compound & symmetry & functional & remark & result \\
\hline
CdAlSbTe & R3m & r2SCAN+rVV10 and r2SCAN & signs depend on the cell's orientation & piezoelectric constant e$_{15}$ 0.02 C m⁻²; piezoelectric constant e$_{22}$ 0.00 C m⁻²; piezoelectric constant e$_{31}$ 0.01 C m⁻²; piezoelectric constant e$_{33}$ 0.10 C m⁻² \\
Ba$_2$LaInS$_5$ & Cmc2$_1$, no. 36 & r2SCAN+rVV10 and r2SCAN & signs depend on the cell's orientation & piezoelectric constant e$_{15}$ 0.05 C m⁻²; piezoelectric constant e$_{24}$ 0.35 C m⁻²; piezoelectric constant e$_{31}$ -0.03 C m⁻²; piezoelectric constant e$_{32}$ 0.25 C m⁻²; piezoelectric constant e$_{33}$ -0.08 C m⁻² \\